cubic dimagnesium germanide by PBE => unit cell volume 265.1 Å³, number of formula units Z 4
Ga4NSbPAs (I-4) by r2SCANh => cell volume (16 atoms) 316.8 Å³
Sc3In2N5 (C2/m, No. 12) by PBE => conventional cell volume 242.9 Å³, number of formula units Z 2
Sn4GeSe5 (I4) by PET-OMat-S (machine-learned potential) => unit cell volume (20 atoms) 542.7 Å³, volume per atom 27.13 Å³
LaAuO (P4/nmm, No. 129) by LDA => unit-cell volume 115.9 Å³, number of atoms in the cell 6, volume per atom 19.32 Å³
Ba3Ag9In2 (Immm, No. 71) by r2SCAN => volume of the unit cell (Z = 2) 701.1 Å³
Ra2CmO4 (Pbam, No. 55) by r2SCAN => cell volume V (14 atoms) 273.4 Å³
Bi4Rh6O19 (P1, No. 1) by r2SCAN => volume of the unit cell 365.7 Å³, number of atoms in the cell 29, volume per atom 12.61 Å³
Ba5MoSi2O12 (C2, No. 5) by r2SCAN => unit cell volume 725.2 Å³, number of formula units Z 2, volume per atom 18.13 Å³
Zr2Ge2PBr (P4mm) by PET-MAD-S 1.6 (machine-learned potential) => cell volume 114.0 Å³, number of atoms in the cell 6, volume per atom 18.99 Å³
BaNi2As2 (C2/m, No. 12) by r2SCAN => cell volume (10 atoms) 201.2 Å³
Zr2PdNiSi4 (Pm) by PBEsol => unit cell volume (Z = 1) 123.3 Å³
V2Ti2O7 (Fd-3m, No. 227) by CHGNet 0.3.0 (machine-learned potential) => conventional cell volume 914.8 Å³, number of formula units Z 8
B2 NiGa by LDA => volume of the conventional unit cell 22.92 Å³, number of formula units Z 1
TiVGe2Si2 (F222, No. 22) by PBEsol => unit cell volume 334.7 Å³, number of formula units Z 4, volume per atom 13.95 Å³
Cs2Ir2AlAs2Se2 (P-4m2, No. 115) by r2SCAN => cell volume V 240.4 Å³, number of atoms in the cell 9
rutile MgF2 (P42/mnm) by r2SCAN => unit cell volume (Z = 2) 65.07 Å³
hafnium titanate (C2/m, No. 12) by SevenNet-0+D3(BJ) (machine-learned potential) => volume of the conventional unit cell (24 atoms) 318.6 Å³
VW2CN2 (Cm, No. 8) by PBEsol => volume of the conventional unit cell (12 atoms) 115.4 Å³
TiMoN2 (P4/mmm, No. 123) by PBEsol => unit cell volume 38.39 Å³, number of atoms in the cell 4
HfZr2Ga2 (P4/mbm, No. 127) by PET-OMat-S (machine-learned potential) => unit cell volume (10 atoms) 198.9 Å³
CsCl-type TaMo by PBEsol => unit cell volume 32.65 Å³, number of atoms in the cell 2
PbHg4Te5 (I-4m2) by PBEsol => cell volume V (20 atoms) 735.9 Å³, volume per atom 36.80 Å³
aluminum orthoniobate (P2/c, No. 13) by PET-MAD-S 1.6+D3(BJ) (machine-learned potential) => unit cell volume (12 atoms) 119.5 Å³
Sc3CrO6 (R-3, No. 148) by optB88-vdW => volume of the conventional unit cell (hexagonal axes) 685.2 Å³, number of atoms in the cell 60, volume per atom 11.42 Å³
Sc2Si4O11 (P21/c, No. 14) by r2SCAN => volume of the conventional unit cell (Z = 2) 388.6 Å³
Sc2InN3 (P-3m1) by PET-MAD-S 1.6+D3(BJ) (machine-learned potential) => unit cell volume 69.33 Å³, number of formula units Z 1
TaRh2Al (P4/mmm, No. 123) by HSE06 => cell volume V (4 atoms) 57.06 Å³, volume per atom 14.27 Å³
V3SiC (Cmcm, No. 63) by r2SCAN => cell volume 229.0 Å³, number of atoms in the cell 20
LiSi2N3 (Cmc21, No. 36) by r2SCAN => unit cell volume 232.6 Å³, number of atoms in the cell 24
dipotassium hexafluororhenate (Fm-3m, No. 225) by PBE => cell volume V 641.5 Å³, number of formula units Z 4
Hf6Zn4CdSi (Cmmm, No. 65) by HSE06 => volume of the unit cell (Z = 2) 442.4 Å³